AuCu3/Ge(111) metal-semiconductor junction by r²SCAN with HSE06 band edges (remark: this method failed its lab check) → Schottky barrier to the conduction band 0.71 eV, Schottky barrier to the valence band -0.06 eV
Cmce Ga(001) on Fm-3m SrO(100) by r²SCAN+rVV10 with HSE06 band edges (remark: this method failed a lab check: a barrier's change between two metals on one substrate) → Schottky barrier to the conduction band 1.39 eV, Schottky barrier to the valence band 3.38 eV
LaGe/Ge(001) metal-semiconductor junction by r²SCAN with HSE06 band edges → Schottky barrier to the conduction band 0.41 eV, Schottky barrier to the valence band 0.24 eV
In_Ge substitutional defect at the interface between Al(001) and Ge(001), at a coverage of 1.55 × 10¹⁴ atoms cm⁻² by r2SCAN (remark: an idealized interface; this method failed its lab check) → barrier height for electrons (ΦB,n) 0.25 eV, ΦBp 0.10 eV
VNi2 on 3C-SiC(001) by r²SCAN with HSE06 band edges (remark: this method failed its lab check) → Schottky barrier to the conduction band 0.49 eV, Schottky barrier to the valence band 1.73 eV
Ti3Au on O-terminated diamond(001) by r²SCAN with HSE06 band edges (remark: this method failed its lab check) → Schottky barrier to the conduction band 2.98 eV, Schottky barrier to the valence band 2.32 eV
Fm-3m Cu(100)/Pm-3m RbAu(100) Schottky contact by r²SCAN+rVV10 with HSE06 band edges (remark: this method failed a lab check: a barrier's change between two metals on one substrate) → Schottky barrier to the conduction band -0.0707 eV, Schottky barrier to the valence band 0.251 eV
C2/m CoGe(110)/P-31m InSiTe3(0001) Schottky contact by r²SCAN+rVV10 with HSE06 band edges (remark: this method failed a lab check: a barrier's change between two metals on one substrate) → Schottky barrier to the conduction band 0.05 eV, Schottky barrier to the valence band 0.83 eV
PtSi/Si(001) metal-semiconductor junction, with segregated Hf by r²SCAN with HSE06 band edges (remark: this method failed its lab check) → Schottky barrier to the conduction band 0.48 eV, Schottky barrier to the valence band 0.64 eV
Fm-3m Ac(100)/Pm-3m PbTiO3(100) Schottky contact by r²SCAN+rVV10 with HSE06 band edges (remark: this method failed a lab check: a barrier's change between two metals on one substrate) → Schottky barrier to the conduction band -0.04 eV, Schottky barrier to the valence band 2.74 eV
Fm-3m LuS(100)/R-3m YOF(0001) Schottky contact by r²SCAN+rVV10 with HSE06 band edges (remark: this method failed a lab check: a barrier's change between two metals on one substrate) → Schottky barrier to the conduction band 0.746 eV, Schottky barrier to the valence band 5.91 eV
Cr/AlP(110) metal-semiconductor junction by r²SCAN with HSE06 band edges (remark: this method failed a lab check: a barrier's change between two contacts on one III–V crystal; this method failed a lab check: a barrier's change between two nitrides or other such compounds on Si or Ge) → Schottky barrier to the conduction band 0.27 eV, Schottky barrier to the valence band 1.99 eV
I4/mcm Mo5Ge3(110)/P2_1/c HfO2(10-1) Schottky contact by r²SCAN+rVV10 with HSE06 band edges (remark: this method failed a lab check: a barrier's change between two metals on one substrate) → Schottky barrier to the conduction band 1.62 eV, Schottky barrier to the valence band 4.05 eV
Ni(001) on Nb2O5(100) (B-type pentoxide structure) by r²SCAN+rVV10 with HSE06 band edges → Schottky barrier to the conduction band 0.45 eV
NiSi2 on InP(110) by r²SCAN with HSE06 band edges (remark: this method failed a lab check: a barrier's change between two contacts on one III–V crystal; this method failed a lab check: a barrier's change between two nitrides or other such compounds on Si or Ge) → Schottky barrier to the conduction band 0.37 eV, Schottky barrier to the valence band 0.97 eV
P6_3/mmc Lu(0001)/Fm-3m ZrO2(111) Schottky contact by r²SCAN+rVV10 with HSE06 band edges (remark: this method failed a lab check: a barrier's change between two metals on one substrate) → Schottky barrier to the conduction band 0.44 eV, Schottky barrier to the valence band 4.56 eV
MoRh3/AlGaN2(0001) metal-semiconductor junction by r²SCAN with HSE06 band edges (remark: this method failed its lab check) → Schottky barrier to the conduction band 2.34 eV, Schottky barrier to the valence band 1.84 eV
Fm-3m TiN(100)/Fm-3m CrN(100) Schottky contact by r²SCAN+rVV10 with HSE06 band edges (remark: this method failed a lab check: a barrier's change between two metals on one substrate) → Schottky barrier to the conduction band 0.17 eV, Schottky barrier to the valence band 1.45 eV
Fddd TiSi2(111)/Fddd RuGa2(111) Schottky contact by r²SCAN+rVV10 with HSE06 band edges (remark: this method failed a lab check: a barrier's change between two metals on one substrate) → Schottky barrier to the conduction band 0.57 eV, Schottky barrier to the valence band 0.02 eV
Pmmn TaNi3(010) on Fm-3m HfO2(111) by r²SCAN+rVV10 with HSE06 band edges (remark: this method failed a lab check: a barrier's change between two metals on one substrate) → Schottky barrier to the conduction band 1.31 eV, Schottky barrier to the valence band 4.12 eV
Pt2Ge/AlGaN2(0001) metal-semiconductor junction by r²SCAN with HSE06 band edges (remark: this method failed its lab check) → Schottky barrier to the conduction band 2.43 eV, Schottky barrier to the valence band 1.75 eV
P4/mmm TiAl(101)/C2/c Nb2O5(100) Schottky contact by r²SCAN+rVV10 with HSE06 band edges (remark: this method failed a lab check: a barrier's change between two metals on one substrate) → Schottky barrier to the conduction band 0.197 eV, Schottky barrier to the valence band 3.91 eV
Pnnm CuSe2(010)/P-3m1 TiS2(0001) Schottky contact by r²SCAN+rVV10 with HSE06 band edges (remark: this method failed a lab check: a barrier's change between two metals on one substrate) → Schottky barrier to the conduction band 0.311 eV, Schottky barrier to the valence band 0.304 eV
CrP2 on β-Ga2O3(010) by r²SCAN with HSE06 band edges (remark: this method failed its lab check) → Schottky barrier to the conduction band 0.51 eV, Schottky barrier to the valence band 3.67 eV
P6_3/mmc Ti2AlN(0001)/R3m InSe(0001) Schottky contact by r²SCAN+rVV10 with HSE06 band edges (remark: this method failed a lab check: a barrier's change between two metals on one substrate) → Schottky barrier to the conduction band 0.543 eV, Schottky barrier to the valence band 0.580 eV
Ir(001) on HfO2(100) (polar orthorhombic hafnia structure) by r²SCAN+rVV10 with HSE06 band edges → Schottky barrier to the conduction band 2.62 eV
P6_3/m Nb3Te4(10-10)/R-3c LaAlO3(10-14) Schottky contact by r²SCAN+rVV10 with HSE06 band edges (remark: this method failed a lab check: a barrier's change between two metals on one substrate) → Schottky barrier to the conduction band 1.09 eV, Schottky barrier to the valence band 4.16 eV
Pm-3n V3Si(100)/Pa-3 RuTe2(100) Schottky contact by r²SCAN+rVV10 with HSE06 band edges (remark: this method failed a lab check: a barrier's change between two metals on one substrate) → Schottky barrier to the conduction band -0.53 eV, Schottky barrier to the valence band 1.23 eV
Ni(001) on top of corundum-structured Al2O3(11−20) by r²SCAN+rVV10 with HSE06 band edges → Schottky barrier to the conduction band 3.43 eV [expt.: Ni on Al2O3 (amorphous): Schottky barrier for electrons = 3.5 eV (ALD film on (100) Si, not crystallized, internal photoemission)]
Co_Ti substitutional defect at the C54 TiSi2(111)/Si(001) interface, at a coverage of 1.12 × 10¹⁴ atoms cm⁻² by r2SCAN (remark: an idealized interface; this method failed its lab check) → barrier height for electrons (ΦB,n) 0.48 eV, ΦBp 0.30 eV
ScAg/GaN(10-10) metal-semiconductor junction by r²SCAN with HSE06 band edges (remark: this method failed its lab check) → Schottky barrier to the conduction band 0.46 eV, Schottky barrier to the valence band 2.69 eV
a-Al2Ba2O5/Ge by r²SCAN with hybrid band edges (remark: a learned potential made the glass; this method failed its lab check) → conduction band offset (insulator relative to the semiconductor) 2.662 eV, valence band offset (barrier for holes) 2.274 eV